Computed values

compound, symmetry, case, functional, result, lab value
Y3Cu2Ga9, Immm, temperature: 300, "PET-OMAD, anharmonic (SCPH), at 300 K, on a structure that the potential relaxed and DFT didn't", SCPH atomic volume at 300 K using a machine learning interatomic potential 17.69 Å³/atom; vibrational entropy at 300 K from SCPH with a machine-learning potential 521 J/(mol K), -
tetragonal Ni5 Rh1 Zn4, P4/mmm, -, DFT (r2SCAN), E_above_hull 61 meV atom⁻¹; crystal binding energy relative to isolated atoms 3.65 eV/atom; electronic DOS g(EF) 0.44 per eV per atom; band-structure Sommerfeld coefficient γ_band 10.4 mJ/(mol K²); ρ 9.30 g/cm³, -
Cr2N, I41/amd, -, DFT (r2SCAN), E_above_hull 153 meV atom⁻¹; crystal binding energy relative to isolated atoms 4.34 eV/atom; electronic DOS g(EF) 0.61 per eV per atom; band-structure Sommerfeld coefficient γ_band 4.32 mJ/(mol K²); ρ 5.76 g/cm³, "Cr2N (P-31m): density = 6.51 g/cm³ (X-ray density); Cr2N (hexagonal, P-31m): cohesive energy = 4.78 eV per atom (atomization enthalpy at 298 K, thermochemical cycle)"
hexagonal Ga1 Ni3, P6₃/mmc, -, DFT (r2SCAN), E_above_hull 14 meV atom⁻¹; crystal binding energy relative to isolated atoms 4.46 eV/atom; electronic DOS g(EF) 0.69 per eV per atom; band-structure Sommerfeld coefficient γ_band 6.52 mJ/(mol K²); ρ 9.20 g/cm³, "Ga1 Ni3 (Cu3Au type, Pm-3m): Sommerfeld coefficient = 24 mJ/(mol K²)"
orthorhombic Co1 Fe2 Rh6, Fmmm, -, DFT (r2SCAN), E_above_hull 73 meV atom⁻¹; crystal binding energy relative to isolated atoms 5.23 eV/atom; electronic DOS g(EF) 1.16 per eV per atom; band-structure Sommerfeld coefficient γ_band 24.66 mJ/(mol K²); ρ 10.98 g/cm³, -
CoAg, P4/nmm, -, PBEsol+DMFT, Sommerfeld coefficient 46.08 mJ/(mol K²), -
Zr3Ni2RhZn3, P-62m, -, DFT (r2SCAN), E_above_hull 36 meV atom⁻¹; crystal binding energy relative to isolated atoms 4.53 eV/atom; electronic DOS g(EF) 0.67 per eV per atom; band-structure Sommerfeld coefficient γ_band 14.13 mJ/(mol K²); ρ 8.06 g/cm³, -
monoclinic F5 Hg2 Si1, Cm, -, r2SCAN+rVV10, E_above_hull 44 meV atom⁻¹; crystal binding energy relative to isolated atoms 3.81 eV/atom; electronic DOS g(EF) 0.05 per eV per atom; band-structure Sommerfeld coefficient γ_band 0.88 mJ/(mol K²); ρ 6.27 g/cm³; ΔEf with SOC -2.458 eV/atom, -